Q: What does r²SCAN give for Ni₉TiSi₂ (P4/mmm, #123)?
A: The mean net atomic charge of Ti from Bader analysis is 1.45 e, the mean net atomic charge of Ni from Bader analysis is -0.26 e and the mean net atomic charge of Si from Bader analysis is 0.43 e.

Q: What does r²SCAN give for LaPd2Zn9 (I41/amd)?
A: The calculated bandgap energy is 0.00 eV.

Task: estimate the r²SCAN+rVV10 with dielectric-dependent hybrid r²SCAN band edges result for a film of cubic GaP(110) on cubic ZnSe(110) (remark: this method missed its lab check).
Answer: conduction band offset (film relative to the substrate) 0.13 eV

Q: What does r²SCAN give for SnPd₄Mg₂Ca (R3̄m, #166)?
A: The electric field gradient V_zz at Ca is 0.82 ×10²¹ V/m², the η of the EFG at Ca is 0.00, the absolute value of the nuclear quadrupole coupling constant of calcium is 0.808 MHz, the highest ν_NQR(Ca) is 0.173 MHz, the electric field gradient V_zz at Mg is -0.04 ×10²¹ V/m² and the η of the EFG at Mg is 0.00.